With r2SCAN+rVV10, we obtain for the Pt (111) (Fm-3m)/Sr₂PdO₃ (001) (Immm) interface, fit 2 (remark: this method failed a lab check: work of separation) a work of separation of 1.05 J/m².
Calculations on C₂₀H₁₄N₄O₄ (#2) with r2SCAN+rVV10 yield a bulk modulus of 14 GPa.
Calculations on PtTe (0001) (R-3m)/Te (10-10) (P3₁21) with r2SCAN+rVV10 with HSE06 band edges (remark: this method failed a lab check: a barrier's change between two metals on one substrate) yield an electron barrier of 0.43 eV and a hole barrier of -0.01 eV.
With r2SCAN+D3(BJ), we obtain for a neutral Ga-site vacancy (next to 1 N) in Ga₃N₂P (#156) (24 atoms per supercell, pure elements as reference) a formation energy of 1.8 eV.
Calculations on CaHfO₃ (#74) with DFT (r2SCAN) yield a static dielectric constant of 50.
With PET-OMat-S (machine-learned potential), we obtain for SrMg₂Zn₂Ga₂ (#166) a lowest optical phonon at the zone centre (negative if imaginary) of 62.57 cm⁻¹.
With r2SCAN+U, we obtain for CoNb₂O₆ (#60) a vibrational free energy (50 K) of 69 meV/atom, a vibrational free energy (100 K) of 68 meV/atom, a vibrational free energy (200 K) of 60 meV/atom, a vibrational free energy (298 K) of 45 meV/atom, a vibrational free energy (600 K) of -37 meV/atom and a vibrational free energy (1000 K) of -200 meV/atom.
With DFT (r2SCAN), we obtain for RhPtSn₂ (#164) an electrons per atom (filled shells, Sn 5p) of 2.4 and a band centre from the Fermi level (filled shells, Sn 5p) of -3.60 eV.
Calculations on the Ba₃SnO (110) (Pm-3m)/PrMg₂ (111) (Fd-3m) interface with r2SCAN+rVV10 yield a work of separation of 0.77 J/m², a shortest distance across of 3.22 Å and a contact potential of -2.04 eV.
Calculations on ordered Sr₀.₅Ca₀.₅Ag₂ (#44) with DFT (r2SCAN) yield a colour CIELAB (L*) of 87, a colour CIELAB (a*) of -3, a colour CIELAB (b*) of 2 and a colour CIELAB (C*) of 4.
Calculations on AgZn2WO6 (C2/m) with hybrid DFT (HSE06) yield a theoretical least direct gap of 2.01 eV and a theoretical band gap with spin-orbit coupling of 1.87 eV.
With mBEEF, we obtain for Nb₂TaAl (#123) a density of states within about 0.2 eV of the Fermi level of 0.655 states/eV per atom and a mean Fermi velocity of 3.489 10⁵ m/s.
Calculations on a S-site vacancy in BaSrTiS₄ (#11) (at (0.92, 0.25, 0.64) on a 2e lattice site) with DD-RSH-CAM (remark: further charges may be stable) yield a transition level above valence band (+2/+1) of 2.34 eV and a transition level below conduction band (+2/+1) of 1.49 eV.
With hybrid DFT (HSE06), we obtain for the (211) surface of Mg4P6N12Se (I-43m) (ending in half a plane of N over 2 P, from the bulk band edges) a surface ionization energy of 7.9 eV.
Calculations on C₁₈H₁₂Br₂ (#14) with r2SCAN+rVV10 yield an electrons per atom (filled shells, C 2p) of 3.1, an electrons per atom (filled shells, H 1s) of 0.7, a band centre from the valence band top (filled shells, H 1s) of -5.85 eV, an electrons per atom (filled shells, Br 4p) of 5.0 and a band centre from the valence band top (filled shells, Br 4p) of -2.96 eV.
With hybrid DFT (HSE06), we obtain for ordered Hg₀.₂₅Zn₀.₇₅S₀.₅Se₀.₅ (#6) (uniaxially strained by +1% along [100]) a theoretical smallest direct gap of 1.778 eV, an energy relative to the unstrained cell of 0.716 meV/atom and a uniaxial stress, positive in tension of 0.999 GPa.